DFT results

Calculations on Rb$_3$U$_3$Ge$_2$O$_{13}$ (space group P$\bar{6}$2c, #190) with r²SCAN+U yield a maximum local moment m$_{max}$ of 0.91 Bohr magnetons, a μ$_{0M}$ of 0.00 T and a lowest energy among non-FM spin configurations, referenced to FM of -9 meV per magnetic atom.
With r²SCAN+U, we obtain for SrLaCuMnO$_6$ (space group R3, #146) a maximum local moment m$_{max}$ of 2.59 Bohr magnetons, a μ$_{0M}$ of 0.00 T and a lowest energy among non-FM spin configurations, referenced to FM of -15 meV per magnetic atom.
With r²SCAN+rVV10, we obtain for MgCr$_2$F$_{12}$ (space group P$\bar{1}$, #2) (remark: the magnetic order is undecided) a maximum local moment m$_{max}$ of 0.82 Bohr magnetons, a μ$_{0M}$ of 0.13 T and a lowest energy among non-FM spin configurations, referenced to FM of 0.0 meV per magnetic atom.
With r²SCAN+U, we obtain for Ni$_3$SnTeO$_8$ (space group R$\bar{3}$m, #166) (remark: the magnetic order is undecided) a maximum local moment m$_{max}$ of 1.34 Bohr magnetons, a μ$_{0M}$ of 0.30 T, a magnitude of the spin polarisation of the Fermi-level density of states of 98 % and a lowest energy among non-FM spin configurations, referenced to FM of 3 meV per magnetic atom.
Calculations on titanium(III) oxide (space group C2/m, #12) with r²SCAN yield a maximum local moment m$_{max}$ of 0.34 Bohr magnetons, a μ$_{0M}$ of 0.00 T, a magnitude of the spin polarisation of the Fermi-level density of states of 0.00 % and a lowest energy among non-FM spin configurations, referenced to FM of -5.9 meV per magnetic atom.
With r²SCAN+U+rVV10, we obtain for NiFe2Cl6 (space group I-42d) a maximum local moment m$_{max}$ of 3.60 Bohr magnetons, a μ$_{0M}$ of 0.61 T and a lowest energy among non-FM spin configurations, referenced to FM of 1 meV per magnetic atom.
With r²SCAN+rVV10, we obtain for Ba$_2$SrLa$_5$Ga$_{12}$ (space group Pmm2, #25) a maximum local moment m$_{max}$ of 0.13 Bohr magnetons, a μ$_{0M}$ of 0.02 T and a magnitude of the spin polarisation of the Fermi-level density of states of 0.00 %.
With GGA-PBEsol, we obtain for Fe$_{15}$Ni$_{17}$ (space group R$\bar{3}$m, #166) a maximum local moment m$_{max}$ of 2.53 Bohr magnetons, a μ$_{0M}$ of 1.67 T, a magnitude of the spin polarisation of the Fermi-level density of states of 70 % and a lowest energy among non-FM spin configurations, referenced to FM of 21 meV per magnetic atom.
With r²SCAN+U, we obtain for Ba$_8$PrCr$_7$F$_{40}$ (space group P1, #1) (remark: 4f moments left out; the magnetic order is undecided) a maximum local moment m$_{max}$ of 2.38 Bohr magnetons, a μ$_{0M}$ of 0.04 T and a lowest energy among non-FM spin configurations, referenced to FM of -0.6 meV per magnetic atom.
Calculations on Sc$_5$O (space group C2/c, #15) with r²SCAN (remark: the magnetic order is undecided) yield a maximum local moment m$_{max}$ of 0.08 Bohr magnetons, a μ$_{0M}$ of 0.08 T and a magnitude of the spin polarisation of the Fermi-level density of states of 4 %.
With r²SCANh, we obtain for Sr2FeAlO6 (space group Fm-3m) a maximum local moment m$_{max}$ of 2.47 Bohr magnetons, a μ$_{0M}$ of 0.00 T and a lowest energy among non-FM spin configurations, referenced to FM of -27 meV per magnetic atom.
With r²SCAN+U, we obtain for lithium chromate(V) (space group Pmn2$_1$, #31) a maximum local moment m$_{max}$ of 0.79 Bohr magnetons, a μ$_{0M}$ of 0.14 T and a lowest energy among non-FM spin configurations, referenced to FM of 1 meV per magnetic atom.